Calculated properties

| crystal | symmetry | theory | m_orb of the most magnetic atom (PBE) [μ_B] |
|---|---|---|---|
| Ti2Co4SnSi | No. 166 | PBE with spin-orbit coupling in second variation | 0.032 |